First-principles data

1. MgMnRhPt (space group F-43m, cubic): DFT (PBEsol) net moment 4.24 μB/formula unit
2. TlBiKrO2 (space group Cmcm, orthorhombic): r2SCAN+rVV10 net moment 0.00 μB/formula unit
3. Sm2Tc2O6N (space group I41md, tetragonal): r2SCAN meta-GGA (remark: 4f moments left out) net moment 0.00 μB/formula unit
4. AcMg9Ag2 (space group I41/amd, tetragonal): r2SCAN meta-GGA net moment 0.00 μB/formula unit
5. RbMnF4 (space group P21/c, monoclinic): r2SCAN meta-GGA (remark: the magnetic order is undecided) net moment 4.00 μB/formula unit
6. Ba3N4 (space group Immm, orthorhombic): r2SCAN+rVV10 net moment 0.20 μB/formula unit
7. Ni4Ag5 (space group I4/mmm): r2SCAN meta-GGA (remark: another spin order may be lower) net moment 2.34 μB/formula unit
8. GaGe2Te (space group R3m): r2SCAN+D4 net moment 0.00 μB/formula unit
9. Co3PtCu3 (space group R3m): DFT (PBEsol) (remark: another spin order may be lower) net moment 5.02 μB/formula unit
10. Ta4AlC5 (space group I4/m, tetragonal): DFT (PBE) net moment 0.00 μB/formula unit
11. CuAuInGaTe4 (space group I-4): HSE06 hybrid DFT net moment 0.00 μB/formula unit
12. FeBe2 (space group Fd-3m, cubic): r2SCAN meta-GGA net moment 2.18 μB/formula unit
13. VWP4 (space group Cm): r2SCAN meta-GGA net moment 0.60 μB/formula unit
14. K5Lu6VO13 (space group P-6m2, hexagonal): r2SCAN+U (remark: the magnetic order is undecided) net moment 2.0 μB/formula unit
15. Y2BeB3 (space group P6/mmm, hexagonal): r2SCAN meta-GGA net moment 0.00 μB/formula unit
16. Mn3Ni4Ga (space group P4/mmm, tetragonal): r2SCAN meta-GGA (remark: the magnetic order is undecided) net moment 14.53 μB/formula unit
17. EuMnCoGe2 (space group I-4m2, tetragonal): r2SCAN meta-GGA net moment 9.08 μB/formula unit
18. LaBr (space group Fm-3m, cubic): DFT (PBE) net moment 0.00 μB/formula unit
19. Li4Mg2GaAl (space group P-4m2, tetragonal): r2SCAN meta-GGA net moment 0.00 μB/formula unit
20. Mn3Ir2PdNi6 (space group Pmm2): DFT (PBEsol) (remark: another spin order may be lower) net moment 11.56 μB/formula unit
21. K6O (space group P63/m, hexagonal): r2SCAN meta-GGA net moment 0.00 μB/formula unit
22. TlLuHgSe3 (space group P-1, triclinic): rev-vdW-DF2 net moment 0.00 μB/formula unit
23. Ga2S3 (space group R-3m): r2SCAN+rVV10 net moment 0.00 μB/formula unit
24. Na6Fe2O5 (space group Cm, monoclinic): HSE06 hybrid DFT net moment 0.00 μB/formula unit